Simulation summary

According to PBE, cubic Ga2Au (space group Fm-3m, no. 225) has a volume of the conventional unit cell (Z = 4) of 240.3 Å³.
According to PBE, monoclinic PbSnSi4C5Ge (space group Pm, no. 6) has a volume of the conventional unit cell of 171.1 Å³ and a number of atoms in the cell of 12.